Calculated properties

Within r2SCAN, ordered Mg₀.₂Cd₀.₆Hg₀.₂Se (R3m) is found to have a lowest optical phonon at the zone centre (negative if imaginary) of 19.71 cm⁻¹, a mean lattice thermal conductivity at 300 K of 1.754 W/(m K), a lattice thermal conductivity across the c axis at 300 K of 2.200 W/(m K) and a mean lattice thermal conductivity at 300 K with a single isotope of each element of 1.792 W/(m K).

Within PET-OMat-S (machine-learned potential), CdC2N2Se2 (C2/c) is found to have a lowest optical phonon at the zone centre (negative if imaginary) of -43.34 cm⁻¹.

Within PBEsol, ScInS₃ (P2₁/m) (with the lattice vectors of ScInSe₃) is found to have a lowest optical phonon at the zone centre (negative if imaginary) of 35.44 cm⁻¹, a mean electronic relative permittivity of 5.972 and a long-wavelength refractive index (mean over directions) of 2.444.

Within r2SCAN, SbGaSO6 (P312) (remark: doubtful: two programs disagree under PBEsol) is found to have a lowest optical phonon at the zone centre (negative if imaginary) of -126.1 cm⁻¹.

NaAlO₂ (I-42d) was studied in vdW-DF, where its lowest optical phonon at the zone centre (negative if imaginary) equals 145.2 cm⁻¹.

SrLaAg₂Ga₂ (P-3m1) was studied in SevenNet-l3i5 (machine-learned potential), where its lowest optical phonon at the zone centre (negative if imaginary) equals 66.29 cm⁻¹.

Within HSE06, Rb₄MgP₂ (R-3m) (with the lattice vectors of Rb₄CdP₂) is found to have a lowest optical phonon at the zone centre (negative if imaginary) of 38.81 cm⁻¹.

RbKPdBr₄ (Pmmm) (under 3 GPa) was studied in vdW-DF2, where its lowest optical phonon at the zone centre (negative if imaginary) equals 70.23 cm⁻¹.

ordered Mg₀.₄Hg₀.₄Zn₀.₂Te (R3m) was studied in r2SCAN, where its lowest optical phonon at the zone centre (negative if imaginary) equals 16.68 cm⁻¹.

Mg₂La₂Pd (I4/mmm) (+3% (001) biaxial strain, out-of-plane dimension fixed) was studied in HSEsol, where its lowest optical phonon at the zone centre (negative if imaginary) equals 45.68 cm⁻¹.

Pt₂AuZn₃ (P4/mmm) (under 4.5 GPa) was studied in MACE-MPA-0 (machine-learned potential), where its lowest optical phonon at the zone centre (negative if imaginary) equals 50.66 cm⁻¹.

SnZrGe₂O₇ (C2) was studied in r2SCAN, where its lowest optical phonon at the zone centre (negative if imaginary) equals -41.39 cm⁻¹.

Within r2SCAN+D4, Ca₂In₂O₅ (I-42m) is found to have a lowest optical phonon at the zone centre (negative if imaginary) of 154.7 cm⁻¹, a mean electronic relative permittivity of 3.950, a long-wavelength refractive index (mean over directions) of 1.988 and a birefringence (extraordinary less ordinary index) of 0.064.

AlNb₄ (I4/m) was studied in r2SCAN, where its lowest optical phonon at the zone centre (negative if imaginary) equals 127.7 cm⁻¹.

Within PBEsol, TiS2 (P42/mnm) (at 2 GPa) is found to have a lowest optical phonon at the zone centre (negative if imaginary) of 42.59 cm⁻¹.

In₂Ga₂N₃Sb (R3m) (under 4 GPa) was studied in PET-OMat-S (machine-learned potential), where its lowest optical phonon at the zone centre (negative if imaginary) equals 30.59 cm⁻¹.

Within PBEsol, Cu₃AuZn₄ (P4/mmm) is found to have a lowest optical phonon at the zone centre (negative if imaginary) of 63.64 cm⁻¹.

CuAl (Pm-3m) (+2.4% (001) biaxial strain) was studied in LDA, where its lowest optical phonon at the zone centre (negative if imaginary) equals 249.6 cm⁻¹.

Within MACE-MPA-0+D3(BJ) (machine-learned potential), MgAl₂S₄ (R-3m) is found to have a lowest optical phonon at the zone centre (negative if imaginary) of 54.61 cm⁻¹.

Within PET-OMat-S (machine-learned potential), PbZnSeTe (P3m1) (with the lattice vectors of CdZnSeTe) is found to have a lowest optical phonon at the zone centre (negative if imaginary) of -32.13 cm⁻¹.

CsAgTe (P-6m2) was studied in PBEsol, where its lowest optical phonon at the zone centre (negative if imaginary) equals 55.64 cm⁻¹.

Within WC, C15 TiCo2 (Fd-3m) is found to have a lowest optical phonon at the zone centre (negative if imaginary) of -56.30 cm⁻¹.

RuAuZnSn (F-43m) was studied in MACE-MPA-0 (machine-learned potential), where its lowest optical phonon at the zone centre (negative if imaginary) equals 89.76 cm⁻¹.

NbNi2 (Immm) (+2.4% biaxial strain in the (001) plane) was studied in PBEsol, where its lowest optical phonon at the zone centre (negative if imaginary) equals 155.8 cm⁻¹.

Within PET-OMat-S+D3(BJ) (machine-learned potential), ordered HfSSe₀.₅Te₀.₅ (Pm) is found to have a lowest optical phonon at the zone centre (negative if imaginary) of 60.18 cm⁻¹.

AlInGa2S4Se2 (P1) (+2.4% uniaxial strain along [010]) was studied in r2SCAN, where its lowest optical phonon at the zone centre (negative if imaginary) equals 46.71 cm⁻¹.

Ba₂SrLa₃Ca₆ (I4mm) (-1.5% (110) biaxial strain) was studied in PBEsol, where its lowest optical phonon at the zone centre (negative if imaginary) equals 32.32 cm⁻¹.

AlBP₂ (R3m) (under uniaxial strain of -1% in the [0001] direction) was studied in PET-OMat-S (machine-learned potential), where its lowest optical phonon at the zone centre (negative if imaginary) equals 138.5 cm⁻¹, its mean lattice thermal conductivity at 300 K equals 61.49 W/(m K), its lattice thermal conductivity across the c axis at 300 K equals 59.53 W/(m K), its lattice thermal conductivity along the c axis at 300 K equals 65.42 W/(m K) and its mean lattice thermal conductivity at 300 K with a single isotope of each element equals 62.18 W/(m K).

Within PBEsol, L11 PtPd (R-3m) is found to have a lowest optical phonon at the zone centre (negative if imaginary) of 108.0 cm⁻¹.

Within MACE-MPA-0+D3(BJ) (machine-learned potential), Al₆As₅Sb (Pm) is found to have a lowest optical phonon at the zone centre (negative if imaginary) of 59.09 cm⁻¹.

Within PBEsol, Ti4PtLi (P4/mmm) is found to have a lowest optical phonon at the zone centre (negative if imaginary) of 116.0 cm⁻¹.

Within HSE06, ordered BaTeSe₀.₅S₀.₅ (P1) (+2.4% (001) biaxial strain) is found to have a lowest optical phonon at the zone centre (negative if imaginary) of 31.93 cm⁻¹.